Computed values

crystal  space group  method  remark  result
KLu3Au2O6  R-3m  PBE  -  density 9.16 g/cc; signed distance to the hull of all other phases (positive above) 78 meV/atom; E_coh per atom 5.55 eV/atom
B2 ZrRu  Pm-3m  PBE  doubtful  mean carrier speed at the Fermi energy 6.368 10⁵ m/s